Calculated properties

Within r²SCAN+rVV10, NaBa3TaS6 in R-3c, No. 167 (temperature: 600 K) is found to have a frequency below which heat is carried in 100 nm grains (50%) of 39 cm-1 and a frequency below which heat is carried in 100 nm grains (90%) of 103 cm-1.
Within r2SCAN, copper titanate in P-1, No. 2 (temperature: 600 K) is found to have a frequency below which heat is carried in 100 nm grains (50%) of 85 cm-1 and a frequency below which heat is carried in 100 nm grains (90%) of 303 cm-1.
CaNi2O3(O2) in Pmmn (at 600 K) was studied in r²SCAN+U, where its frequency below which heat is carried in 100 nm grains (50%) equals 88 cm-1 and its frequency below which heat is carried in 100 nm grains (90%) equals 288 cm-1.
Within r2SCAN, Ba2InOsO6 in Fm-3m, No. 225 (temperature: 300 K) is found to have a frequency below which heat is carried in 100 nm grains (50%) of 96 cm-1 and a frequency below which heat is carried in 100 nm grains (90%) of 212 cm-1.